r2SCAN predicts that triclinic Na2YbP2O7 (space group P-1, No. 2) has a formation energy per atom of -2.64 eV per atom.
MS-B86bl predicts that cubic ZrPtRuZn (space group F-43m, No. 216) has a formation energy per atom of -0.66 eV per atom.